Within r2SCAN+rVV10, Na2Sn3Br8 in C2/m is found to have a cell volume V of 826.3 Å³, a number of atoms in the cell of 26 and a volume per atom of 31.78 Å³.

hexagonal close-packed Nb was studied in MS2, where its volume of the conventional unit cell equals 36.56 Å³, its number of atoms in the cell equals 2 and its volume per atom equals 18.28 Å³.

Within r²SCAN, NiSnO2 in P6_3/mmc (remark: not the ground state) is found to have a volume of the unit cell (8 atoms) of 100.5 Å³.

Within r²SCAN, ScNbO4 in P-42_1m is found to have a volume of the unit cell (Z = 2) of 142.3 Å³.

Mg2AuIn8 in P4/mmm was studied in r²SCAN, where its unit-cell volume equals 266.4 Å³ and its number of formula units Z equals 1.

Na3Ca3P2Sb in P-62m was studied in AM05, where its unit cell volume equals 218.9 Å³, its number of formula units Z equals 1 and its volume per atom equals 24.32 Å³.

Within r²SCAN, Li4AuTl3 in P4/mmm is found to have a conventional cell volume of 151.9 Å³, a number of formula units Z of 1 and a volume per atom of 18.99 Å³.

W3P2N in R32 was studied in LDA, where its unit cell volume (hexagonal axes) equals 229.4 Å³, its number of formula units Z equals 3 and its volume per atom equals 12.74 Å³.

Within r²SCAN, CsIrS2 in P-3m1 is found to have a unit cell volume (4 atoms) of 91.13 Å³.

Hf2MoN3 in I4/mmm was studied in PBE, where its conventional cell volume equals 136.0 Å³, its number of formula units Z equals 2 and its volume per atom equals 11.33 Å³.

Within r²SCAN, Ca2Cu9Au in Pmmm is found to have a volume of the unit cell of 183.0 Å³, a number of formula units Z of 1 and a volume per atom of 15.25 Å³.

Ba3Sn3Bi4 in I-43d was studied in r²SCAN, where its unit-cell volume (Z = 4) equals 1509 Å³ and its volume per atom equals 37.72 Å³.